DFT results

formula	symmetry	functional	remark	result
BiCrO4	I41/amd, no. 141	r²SCAN	-	volume of the unit cell (24 atoms) 338.9 Å³
Ta7Os2Sn	R-3m, no. 166	r²SCAN	-	volume of the unit cell (hexagonal axes, Z = 3) 517.5 Å³
CuO	P42/mmc, no. 131	HSE	-	volume of the unit cell 43.53 Å³; number of atoms in the cell 4
Ti2IrSi2	P4/mbm, no. 127	HSE12+SOC	-	volume of the unit cell 143.3 Å³; number of atoms in the cell 10; volume per atom 14.33 Å³
Pb2ReO5	P2/c, no. 13	r²SCAN	-	volume of the unit cell 460.2 Å³; number of formula units Z 4
CdHgSe2	P-4m2, no. 115	GGA-PBEsol	-	volume of the unit cell 114.5 Å³; number of formula units Z 1
Sc2Ni2Cd3	Cmmm, no. 65	r²SCAN	-	volume of the unit cell 255.9 Å³; number of atoms in the cell 14; volume per atom 18.28 Å³
Mg2InGa3O8	R-3m, no. 166	SevenNet-l3i5 (machine-learned potential)	-	volume of the unit cell (hexagonal axes, 42 atoms) 479.0 Å³
Gd2InGe2	P4/mbm, no. 127	r²SCAN	-	volume of the unit cell (Z = 2) 233.2 Å³
In3GaAlAs5	Cm, no. 8	HSE	-	volume of the unit cell (20 atoms) 522.1 Å³; volume per atom 26.10 Å³
MgScAl6	P4/mmm, no. 123	r²SCAN	-	volume of the unit cell (Z = 1) 137.4 Å³
NiAgZn4	C2/m, no. 12	r2SCAN+rVV10	-	volume of the unit cell 161.9 Å³; number of formula units Z 2
CoPt4Fe3	I4/mmm, no. 139	MACE-MPA-0 (machine-learned potential)	not the ground state	volume of the unit cell (16 atoms) 223.3 Å³
Zn2YSnN	P4/mmm	PET-OMat-S (machine-learned potential)	-	volume of the unit cell (5 atoms) 89.87 Å³
MoWO6	P4mm	r²SCAN	-	volume of the unit cell (8 atoms) 112.3 Å³
TaRu3C	Pm-3m, no. 221	revTPSS	-	volume of the unit cell (Z = 1) 64.55 Å³
CsVSSe2	P-1	GGA-PBEsol	-	volume of the unit cell 280.2 Å³; number of formula units Z 2; volume per atom 28.02 Å³
La2ZnSi	Amm2	PET-OMAD-S (machine-learned potential)	-	volume of the unit cell (8 atoms) 204.1 Å³
HgIn2SeTe3	P1, no. 1	optPBE-vdW	-	volume of the unit cell (7 atoms) 249.7 Å³
FeCoPt2B4	Pm, no. 6	DFT-LDA	-	volume of the unit cell 72.57 Å³; number of formula units Z 1
KO4Cl	F-43m	PBE+D3(BJ)	-	volume of the unit cell 424.8 Å³; number of atoms in the cell 24
Cu4ZnHgSn2Se4Te4	Amm2, no. 38	r²SCAN	-	volume of the unit cell 853.1 Å³; number of formula units Z 2
RbPb2Br5	I4/mcm, no. 140	optB86b-vdW	-	volume of the unit cell (Z = 4) 1019 Å³; volume per atom 31.85 Å³
LaScAl2	P4/mmm	r²SCAN	-	volume of the unit cell 93.15 Å³; number of formula units Z 1